DFT results

[PET-MAD-S 1.6+D3(BJ) (machine-learned potential)] BiSbSe3 (R3m, rhombohedral): cell volume V (hexagonal axes) = 418.3 Å³, number of formula units Z = 3
[PBEsol+U] MgHfO3 (magnesium hafnate) (P4mm, tetragonal): cell volume V = 67.36 Å³, number of atoms in the cell = 5, volume per atom = 13.47 Å³
[PBEsol] MoHf2C2N (Imm2, orthorhombic): cell volume V (12 atoms) = 135.8 Å³
[r2SCAN] ZrPtAl (P-62m) (remark: doubtful: it relaxed to a cell whose proportions differ from the given one's by over 8%): cell volume V = 159.6 Å³, number of formula units Z = 3, volume per atom = 17.73 Å³
[r2SCAN+rVV10] AlGe8As (R3m): cell volume V (hexagonal axes) = 681.6 Å³, number of atoms in the cell = 30, volume per atom = 22.72 Å³
[vdW-DF2] Nb3WSe8 (P-6m2, hexagonal): cell volume V (12 atoms) = 297.0 Å³, volume per atom = 24.75 Å³
[PBEsol] BaHfS3 (R-3): cell volume V (hexagonal axes) = 768.2 Å³, number of formula units Z = 6, volume per atom = 25.61 Å³
[PBEsol] MgZnSn2As4 (C2): cell volume V (16 atoms) = 420.7 Å³
[PET-OMat-S (machine-learned potential)] TiWTa2 (Fm-3m, cubic): cell volume V = 276.6 Å³, number of formula units Z = 4
[PET-OMat-S (machine-learned potential)] Ga2Ni2YMg (P-3m1, trigonal): cell volume V = 101.0 Å³, number of atoms in the cell = 6
[r2SCAN+rVV10] Bi2Ag2Ba (P2_1/m, monoclinic): cell volume V (Z = 2) = 287.5 Å³
[r2SCAN] antiperovskite InCo3N: cell volume V (Z = 1) = 55.80 Å³
[PET-OMat-S (machine-learned potential)] Au8Rh (I4/mmm, tetragonal): cell volume V (Z = 2) = 314.7 Å³
[r2SCAN] GaCdMgLiO4 (P2/m, monoclinic): cell volume V = 81.84 Å³, number of formula units Z = 1
[PET-OMat-S (machine-learned potential)] GaAl4P4As (R3m): cell volume V (hexagonal axes) = 641.6 Å³, number of formula units Z = 3, volume per atom = 21.39 Å³
[r2SCAN] Al6TbCa (P-6m2, hexagonal): cell volume V (8 atoms) = 161.1 Å³
[r2SCAN] LiCa3MgB3N6 (R-3m): cell volume V (hexagonal axes, 42 atoms) = 503.4 Å³, volume per atom = 11.98 Å³
[PBEsol] PbS2 (lead disulfide) (I4/mcm, tetragonal): cell volume V (12 atoms) = 275.1 Å³
[r2SCAN] AgPd4W (Pmmm, orthorhombic): cell volume V = 91.89 Å³, number of atoms in the cell = 6
[PBE] hcp yttrium: cell volume V = 65.45 Å³, number of atoms in the cell = 2, volume per atom = 32.72 Å³
[r2SCAN] Heusler MnRu2Si: cell volume V (16 atoms) = 203.5 Å³
[r2SCAN+rVV10] AgBa2Li3Te4 (P-3m1, trigonal): cell volume V (Z = 2) = 617.6 Å³
[PBE] Ba3WSe6 (Fm-3m): cell volume V (40 atoms) = 1337 Å³, volume per atom = 33.43 Å³
[PBEsol] Cr2Te3 (dichromium tritelluride) (R-3, rhombohedral): cell volume V (hexagonal axes, 30 atoms) = 684.2 Å³